Calculated properties

Calculations on YB2C (Pbam) (temperature: 3200) with PET-MAD, by classical dynamics yield an average coefficient of linear thermal expansion between 300 K and 3200 K from MD simulations using a universal machine-learning potential of 10.3 ppm/°C.